Simulation summary

| compound | space group | method | result |
|---|---|---|---|
| La2AgZn3Ga4 | P-4m2 | r2SCAN meta-GGA | distance between the nearest zinc and gallium atoms 2.47 angstrom; distance between the nearest silver and gallium atoms 2.60 angstrom; distance between the nearest lanthanum and zinc atoms 3.30 angstrom |
| Na3Cu4S4 | Pbam | r2SCAN meta-GGA | distance between the nearest copper and sulfur atoms 2.25 angstrom; distance between the nearest sodium and sulfur atoms 2.85 angstrom |
| orthorhombic CaAu2SiTe4 | I222 | r2SCAN+rVV10 | distance between the nearest silicon and tellurium atoms 2.54 angstrom; distance between the nearest gold and tellurium atoms 2.60 angstrom; distance between the nearest calcium and tellurium atoms 3.15 angstrom |
| cubic barium manganese plutonium oxide Ba2MnPuO6 | Fm-3m | r2SCAN+U | distance between the nearest manganese and oxygen atoms 1.94 angstrom; distance between the nearest plutonium and oxygen atoms 2.20 angstrom; distance between the nearest barium and oxygen atoms 2.93 angstrom |
| tetragonal V5RhIr4 intermetallic | P4/mmm | r2SCAN meta-GGA | distance between the nearest vanadium and iridium atoms 2.63 angstrom; distance between the nearest vanadium and rhodium atoms 2.66 angstrom |
| orthorhombic Ba5Sr2Zn intermetallic | Pbam | r2SCAN meta-GGA | distance between the nearest strontium and zinc atoms 3.50 angstrom; distance between the nearest barium and zinc atoms 3.53 angstrom; shortest Ba–Ba bond length 4.29 angstrom |
| cubic ErV2Al20 intermetallic | Fd-3m | r2SCAN meta-GGA | distance between the nearest vanadium and aluminum atoms 2.55 angstrom; shortest Al–Al bond length 2.68 angstrom; distance between the nearest erbium and aluminum atoms 3.11 angstrom |
| Nb3CrFe8 | R3m | r2SCAN meta-GGA | shortest Fe–Fe bond length 2.41 angstrom; distance between the nearest niobium and iron atoms 2.77 angstrom; distance between the nearest chromium and iron atoms 2.83 angstrom |
| rhombohedral Y2Ir3Ga intermetallic | R-3m | r2SCAN meta-GGA | distance between the nearest iridium and gallium atoms 2.57 angstrom; distance between the nearest yttrium and iridium atoms 2.96 angstrom |
| K2Fe4Cm2O11 | Cmmm | r2SCAN+U | distance between the nearest iron and oxygen atoms 1.86 angstrom; nearest-neighbour distance d(Cm–O) 2.48 angstrom; distance between the nearest potassium and oxygen atoms 2.74 angstrom |
| rhombohedral thallium indium uranium iodide TlIn2UI6 | R3 | r2SCAN+U | distance between the nearest uranium and iodine atoms 3.14 angstrom; distance between the nearest indium and iodine atoms 3.46 angstrom; distance between the nearest thallium and iodine atoms 3.46 angstrom |
| monoclinic SmMo2O7F | P2/c | r2SCAN meta-GGA | distance between the nearest molybdenum and oxygen atoms 1.70 angstrom; distance between the nearest samarium and fluorine atoms 2.21 angstrom |
| calcium ferrite-type NaRh2O4 | - | r2SCAN meta-GGA | distance between the nearest rhodium and oxygen atoms 1.99 angstrom; distance between the nearest sodium and oxygen atoms 2.37 angstrom |
| tetragonal Ti5MnAl2 intermetallic | I4/mmm | r2SCAN meta-GGA | distance between the nearest titanium and manganese atoms 2.69 angstrom; shortest Ti–Ti bond length 2.69 angstrom; distance between the nearest titanium and aluminum atoms 2.78 angstrom |
| RaMg2S3 | Immm | r2SCAN meta-GGA | distance between the nearest magnesium and sulfur atoms 2.47 angstrom; distance between the nearest radium and sulfur atoms 3.36 angstrom |
| monoclinic titanium tantalum oxide Ti5TaO12 | C2/m | r2SCAN meta-GGA | distance between the nearest titanium and oxygen atoms 1.91 angstrom; distance between the nearest tantalum and oxygen atoms 1.98 angstrom |
| monoclinic lead chromium sulfide PbCr4S8 | C2/m | r2SCAN meta-GGA | distance between the nearest chromium and sulfur atoms 2.34 angstrom; distance between the nearest lead and sulfur atoms 2.92 angstrom |
| PrCo3P2 | Pmmn | r2SCAN meta-GGA | distance between the nearest cobalt and phosphorus atoms 2.15 angstrom; distance between the nearest praseodymium and phosphorus atoms 2.88 angstrom |
| monoclinic radium technetium oxide RaTc2O8 | C2/m | r2SCAN meta-GGA | distance between the nearest technetium and oxygen atoms 1.70 angstrom; distance between the nearest radium and oxygen atoms 2.83 angstrom |
| tetragonal VFeRh4Zn2 intermetallic | P4/mmm | r2SCAN meta-GGA | distance between the nearest rhodium and zinc atoms 2.58 angstrom; distance between the nearest vanadium and rhodium atoms 2.58 angstrom; distance between the nearest iron and rhodium atoms 2.59 angstrom |
| cubic Al6Am4O12Te | I-43m | r2SCAN meta-GGA | distance between the nearest aluminum and oxygen atoms 1.75 angstrom; distance between the nearest americium and oxygen atoms 2.46 angstrom; distance between the nearest americium and tellurium atoms 3.20 angstrom |
| tetragonal barium strontium aluminum oxide Ba2SrAlO | P4/mmm | r2SCAN+rVV10 | distance between the nearest strontium and oxygen atoms 2.52 angstrom; distance between the nearest barium and oxygen atoms 2.76 angstrom; distance between the nearest barium and aluminum atoms 3.73 angstrom |
| CdGeN2 | I-42d | r2SCAN meta-GGA | distance between the nearest germanium and nitrogen atoms 1.86 angstrom; distance between the nearest cadmium and nitrogen atoms 2.27 angstrom |
| tetragonal NbZn2Ga intermetallic | P4/mmm | r2SCAN meta-GGA | distance between the nearest niobium and gallium atoms 2.74 angstrom; shortest Zn–Zn bond length 2.74 angstrom |
| Na2CuVF7 | Pnma | r2SCAN+U | distance between the nearest copper and fluorine atoms 1.91 angstrom; distance between the nearest vanadium and fluorine atoms 1.92 angstrom; distance between the nearest sodium and fluorine atoms 2.21 angstrom |
| tetragonal ordered Hf0.5Ti0.5O2 | I41/a | r2SCAN meta-GGA | distance between the nearest titanium and oxygen atoms 1.85 angstrom; distance between the nearest hafnium and oxygen atoms 2.13 angstrom |
| monoclinic K2ScHCl6 | C2/m | r2SCAN+rVV10 | distance between the nearest hydrogen and chlorine atoms 1.56 angstrom; distance between the nearest scandium and chlorine atoms 2.41 angstrom; distance between the nearest potassium and chlorine atoms 3.12 angstrom |
| monoclinic Ag2AuZn7 intermetallic | Cm | r2SCAN meta-GGA | shortest Zn–Zn bond length 2.50 angstrom; distance between the nearest silver and zinc atoms 2.63 angstrom; distance between the nearest gold and zinc atoms 2.63 angstrom |
| monoclinic Mg2Au2Ga3 intermetallic | C2/m | r2SCAN meta-GGA | shortest Ga–Ga bond length 2.53 angstrom; distance between the nearest gold and gallium atoms 2.58 angstrom; distance between the nearest magnesium and gold atoms 2.85 angstrom |
| orthorhombic samarium rhodium germanide Sm2Rh3Ge5 | Ibam | r2SCAN meta-GGA | distance between the nearest rhodium and germanium atoms 2.39 angstrom; distance between the nearest samarium and germanium atoms 2.99 angstrom |
| Cs3U2O6(AsO4) | C2/c | r2SCAN meta-GGA | distance between the nearest arsenic and oxygen atoms 1.68 angstrom; distance between the nearest uranium and oxygen atoms 1.85 angstrom; distance between the nearest cesium and oxygen atoms 3.02 angstrom |
| orthorhombic Ca3Zn8 intermetallic | Immm | r2SCAN meta-GGA | shortest Zn–Zn bond length 2.50 angstrom; distance between the nearest calcium and zinc atoms 3.14 angstrom |